Computed values

Calculations on V4RuIr3 in Pmc21 with r2SCAN yield a total DOS at the Fermi energy calculated with SOC of 0.37 per eV per atom and a binding energy per atom relative to free atoms (SOC included) of 6.01 eV per atom. Calculations on LaPdAuSn2 in P21/m with r2SCAN yield a total DOS at the Fermi energy calculated with SOC of 0.43 per eV per atom. Calculations on TaNb2Sb in Ama2 with r2SCAN yield a total DOS at the Fermi energy calculated with SOC of 0.30 per eV per atom. Calculations on YSc5Pt6 in Cmmm with r2SCAN yield a total DOS at the Fermi energy calculated with SOC of 0.55 per eV per atom and a binding energy per atom relative to free atoms (SOC included) of 5.84 eV per atom. With r2SCAN, we obtain for FeIrAs4 in P2/m a total DOS at the Fermi energy calculated with SOC of 0.15 per eV per atom. Calculations on WNiRh in Imm2 with r2SCAN yield a total DOS at the Fermi energy calculated with SOC of 0.68 per eV per atom and a binding energy per atom relative to free atoms (SOC included) of 5.93 eV per atom. With r2SCAN, we obtain for HfTaMoRh in F-43m a total DOS at the Fermi energy calculated with SOC of 0.35 per eV per atom. Calculations on NiPt5 in P4/mmm with r2SCAN yield a total DOS at the Fermi energy calculated with SOC of 1.14 per eV per atom and a binding energy per atom relative to free atoms (SOC included) of 5.10 eV per atom. Calculations on Ca2Ag2Au3 in C2/m with r2SCAN yield a total DOS at the Fermi energy calculated with SOC of 0.30 per eV per atom. Calculations on Ta6Nb3Te2S3 in P21/m with r2SCAN yield a total DOS at the Fermi energy calculated with SOC of 0.46 per eV per atom. Calculations on UGeSe in I4/mmm with r2SCAN yield a total DOS at the Fermi energy calculated with SOC of 0.99 per eV per atom. Calculations on PbTaSe2 in P-6m2 with r2SCAN yield a total DOS at the Fermi energy calculated with SOC of 0.37 per eV per atom.